First-principles data

With r2SCAN+rVV10, we obtain for AgBiC2O6 in R-3, rhombohedral a shear modulus G of 17 GPa and a modulus of elasticity in tension of 47 GPa. Calculations on BiSrRb in P-62m, hexagonal with r2SCAN+rVV10 yield an incompressibility of 20 GPa. With r²SCAN, we obtain for Al10Ho3RbC10 in P6_3/mmc, hexagonal a ρ of 5.11 g/cc and an energy relative to competing phases of 45 meV per atom. With GGA-PBEsol, we obtain for rh-diindium trioxide an electron effective mass of 0.15 mₑ. Experimentally, In2O3 (Ia-3) has an electron mass of 0.3 m_e (crystalline). With rSCAN, we obtain for WTiN2 in P-6m2, hexagonal a volume of 10 Å³ per atom. With GGA-PBEsol, we obtain for PdTbP in P6_3/mmc, hexagonal a PBEsol orientation-averaged coefficient of linear thermal expansion α at 300 K in the full quasiharmonic approximation of 10.3 ppm/°C and a degree of compensation of positive thermal expansion by NTE modes at T = 300 K, calculated with PBEsol of 5 %. Calculations on 10^19.91 cm⁻³ Ga-doped Ge after growth at 720 °C in 10^−1 bar of hydrogen followed by an anneal at 300 °C with VASP (PBEsol with hybrid band edges) yield a decimal logarithm of the hole number density per cubic centimetre of 19.91, an acceptor transition level relative to the VBM of 0.00817 eV, a log₁₀ of the charge carried by compensating defects in e per cm³ of 12.14 and a supersaturation (μ − μ_sat) of -0.358 eV. With optB86b-vdW, we obtain for InLaS2 in R-3m, rhombohedral a ρ of 4.65 g/cc and an energy relative to competing phases of 95 meV per atom.